r²SCAN+rVV10, harmonic run on La3ZnSn2 (space group Pnma) finished: RMS displacement of Zn along one axis at 298 K (r2SCAN) = 0.116 Å